Calculated properties

The cobalt interstitial (Coᵢ) in germanium was studied in r²SCAN with HSE06 band edges, where its unpaired electrons (charge +1) equals 2 and its unpaired electrons (charge 0) equals 1.
Within r²SCAN+rVV10 with HSE06 band edges, a silver-site vacancy (V_Ag) in K₅AgO₂S in P4/mmm is found to have a unpaired electrons (charge +1) of 0.00, a unpaired electrons (charge 0) of 1 and a unpaired electrons (charge -1) of 0.00.
Within r²SCAN with HSE06 band edges, zirconium substituting for lanthanum (Zr_La) in La₃CoWO₆S₃ in P6₃/m (remark: further charges may be stable) is found to have a unpaired electrons (charge +1) of 0.00 and a unpaired electrons (charge 0) of 1.
An aluminum-site vacancy (V_Al) in AlSiSe₃ in P3̄1m was studied in r²SCAN+rVV10 with HSE06 band edges (remark: further charges may be stable), where its unpaired electrons (charge 0) equals 3, its unpaired electrons (charge -2) equals 1 and its unpaired electrons (charge -3) equals 0.00.